DFT results

compound, symmetry, theory, remark, result, lab value
NaIBr, Cm, PBEsol, -, density 3.783 g/cm³; mean distance to the nearest neighbour 2.877 Å; lattice constant a 17.65 Å; lattice constant b 5.419 Å; lattice constant c 10.22 Å; β of the conventional cell 124.3 °, -
amorphous Si0.51B0.31Al0.18O1.755, -, r2SCAN+rVV10, a learned potential made the glass, density 2.16 g/cm³, -
amorphous Al0.75Mg0.25O1.375, -, r2SCAN+rVV10, a learned potential made the glass, density 3.019 g/cm³; Young's modulus 137.721 GPa; mean coordination of the cations 4.512; mean bond length 1.854 Å; formation energy -3.163 eV/atom, -
Ti2Mn3Si, R-3m, r²SCAN, -, density 5.91 g/cm³; states at Fermi level 0.58 per eV per atom, -
SiO2, Cmc21, r²SCAN, -, density 1.94 g/cm³, "SiO2 (amorphous, fused quartz fiber): density 2.2 g/cm³"
Mg2SnS4, Pnma, r2SCAN+rVV10, -, density 3.26 g/cm³; energy above competing phases 20 meV/atom; cohesive energy 3.93 eV/atom, "density 3.237 g/cm³ (orthorhombic, single crystal, calculated from X-ray cell)"
Y2Si5, P21/m, r²SCAN, -, density 3.77 g/cm³; energy above competing phases 67 meV/atom; cohesive energy 5.00 eV/atom; states at Fermi level 0.29 per eV per atom, -
Pb5GeTe6, C2/m, r²SCAN, -, density 7.736 g/cm³; mean distance to the nearest neighbour 3.142 Å; lattice constant a 7.904 Å; lattice constant b 13.67 Å; lattice constant c 7.897 Å; β of the conventional cell 109.4 °, -